When tetragonal In2AlGaTe4 [I-42m] is calculated with LDA, the volume is 28.4 Å3/atom. We ran r2SCAN on Y4RhAg3 [P4/mmm] and found that its energy width ΔE of the hyperbolic window is 0.00 eV and its ⟨ε<sub>2</sub>^inter⟩ (800–2500 nm) is 23. When substitutional Pb on the Al site in tetragonal AlPd<sub>4</sub>Ca<sub>2</sub>Ge<sub>3</sub> [P-4m2, no. 115] (1 of 4 replaced) is calculated with r2SCAN+SOC, the density of states within about 0.4 eV of the Fermi energy is 0.477 states/eV per atom. When orthorhombic Hg<sub>2</sub>Cd<sub>2</sub>MgS<sub>5</sub> [Imm2, no. 44] is calculated with BEEF-vdW, the calculated E<sub>g</sub>^dir is 0.744 eV. We ran optB88-vdW on AsFCl2 [Cm] and found that its directional harmonic mean hole mass ⟨1/m<sub>h</sub>*⟩⁻¹ is 1.726 mₑ. Experiment gives IrLaAs (I41md) an electron–phonon coupling constant of 0.58. When tetragonal IrLaAs [I4<sub>1</sub>md, no. 109] is calculated with r2SCAN, the unscreened plasma energy ħω_pl is 3.1 eV, the root mean square electron velocity on the Fermi surface is 0.40 ×10⁶ m/s, the N(E<sub>F</sub>) for both spins is 0.49 per eV per atom, the electron–phonon coupling constant λ is 0.79, the electron-phonon coupling parameter for transport is 0.89 and the phonon energy at which the cumulative transport electron-phonon coupling reaches half its total is 9.3 meV. We ran r2SCAN with HSE06 band edges on Mg on La's site in La3YO6 [Ia-3] and found that its E(+/2+) - E<sub>VBM</sub> is 0.86 eV, its E<sub>CBM</sub> - E(+/2+) is 3.66 eV, its E(0/+) - E<sub>VBM</sub> is 0.99 eV, its E<sub>CBM</sub> - E(0/+) is 3.53 eV, its E(-/0) - E<sub>VBM</sub> is 1.09 eV and its E<sub>CBM</sub> - E(-/0) is 3.44 eV. We ran r2SCAN on hexagonal MgLa<sub>5</sub> [P-62m, no. 189] and found that its principal EFG component V<sub>zz</sub> at the Mg site is 0.07 ×10²¹ V/m², its EFG asymmetry parameter η at the Mg site is 0.00, its magnitude of the Mg quadrupole coupling constant is 0.336 MHz and its highest NQR transition frequency for Mg is 0.101 MHz.